## Sc2ErLi3Se6 (C2/m, no. 12)
r²SCAN shifted to the HSE06 gap results
refractive index at 589 nm normal to the ab plane: 2.62
n (E ∥ b, λ = 589 nm): 2.86
refractive index for 589 nm light polarised parallel to the a-axis: 2.86

## Cs2PbO6H6 (R-3, no. 148)
r²SCAN shifted to the HSE06 gap results
ordinary-ray index of refraction at a wavelength of 589 nm: 1.73
c-axis refractive index at 589 nm: 1.74